Computed values

* CaGa<sub>3</sub> (space group Pm-3m, No. 221): r2SCAN meta-GGA volume per atom 19.7 Å^3/atom
* SbAl (space group I41/amd): DFT (PBEsol) average DOS within approximately ±0.2 eV of the Fermi level 0.521 states/eV per atom, average band velocity magnitude at E<sub>F</sub> 10.70 10⁵ m/s